Calculated properties

According to r2SCAN, Y6MgIn5 (#65) has a volume of the conventional unit cell of 635.5 Å³ and a number of formula units Z of 2.
According to SevenNet-l3i5 (machine-learned potential), Ir3NiGeSi3 (#6) has a volume of the unit cell (8 atoms) of 114.4 Å³.
According to r2SCAN, InGa3AlP4As (Cm) has a unit cell volume of 434.8 Å³ and a number of formula units Z of 2.
At the r2SCAN level, MnFeSi5 (#10) shows a volume of the conventional unit cell (Z = 2) of 183.8 Å³.